Simulation summary

Mg2Pd2Al (Immm) / HSEsol / unit-cell volume: 170.8 Å³ / number of formula units Z: 2
Zr5TlB8Bi (P3m1) / r2SCAN+rVV10 / unit cell volume: 201.6 Å³ / number of formula units Z: 1
Li2Mn3CuP3 (P-4m2) / r2SCAN meta-GGA / unit cell volume: 279.4 Å³ / number of atoms in the cell: 18
TiAl3-type TaGa3 / PET-OMat-S (machine-learned potential) / cell volume V (8 atoms): 128.2 Å³ / volume per atom: 16.03 Å³
Hf6CO2 (P-31m) / MACE-MPA-0 (machine-learned potential) / volume of the unit cell (Z = 1): 141.0 Å³
CsSc8Si2Te8 (P2/m) / r2SCAN+rVV10 / volume of the unit cell: 556.9 Å³ / number of atoms in the cell: 19 / volume per atom: 29.31 Å³
BaAgZn2Pb (Imm2) / r2SCAN meta-GGA / cell volume (Z = 2): 253.1 Å³
silver oxide (Ag2O) (Fd-3m) / DFT (PBEsol) / cell volume V (Z = 8): 824.2 Å³
Tl2ICl (Pm) / r2SCAN+rVV10+SOC / unit cell volume: 136.6 Å³ / number of formula units Z: 1
Pt6AgAuZn4 (I4/mmm) / PET-OMat-S (machine-learned potential) / volume of the unit cell (Z = 2): 366.7 Å³
LiBiSe2 (R-3m) / r2SCAN meta-GGA / unit cell volume (hexagonal axes, 12 atoms): 291.6 Å³
RbHg2In4 (Cmmm) / r2SCAN+rVV10 / volume of the conventional unit cell (Z = 2): 394.2 Å³
Ni4H3 (I4/mmm) / r2SCAN meta-GGA / unit cell volume (Z = 2): 96.04 Å³
VPd6CuAu (Cm) / SevenNet-l3i5 (machine-learned potential) / unit cell volume (Z = 2): 271.9 Å³
Nowotny–Juza lithium zinc arsenide / DFT (PBE) / unit cell volume (12 atoms): 212.3 Å³
Cs3Mg3Br5Cl4 (P-1) / DFT (PBEsol) / cell volume (15 atoms): 439.6 Å³ / volume per atom: 29.31 Å³
RbNa3Pa4O12 (Im-3) / r2SCAN meta-GGA / conventional cell volume: 604.0 Å³ / number of atoms in the cell: 40
K3NaAu2As2 (Pm) / HSE06 hybrid DFT / cell volume V: 227.9 Å³ / number of formula units Z: 1
LiFeSiO4 (Pna2_1) / r2SCAN meta-GGA / volume of the conventional unit cell (Z = 4): 462.6 Å³
Ca2MgSb2 (Pnma) / r2SCAN meta-GGA / unit cell volume: 601.4 Å³ / number of atoms in the cell: 20
PbMoF6 (R-3) / DFT (PBEsol) / unit cell volume (hexagonal axes): 448.0 Å³ / number of atoms in the cell: 24
SrCa(O2)2 (C2) / r2SCAN meta-GGA / volume of the unit cell: 165.8 Å³ / number of formula units Z: 2
C4Cl6 (C2/m) / rVV10 / unit cell volume: 475.1 Å³ / number of formula units Z: 2 / volume per atom: 23.75 Å³
GdYN2 (P-6m2) / AM05+U / unit cell volume: 69.08 Å³ / number of atoms in the cell: 4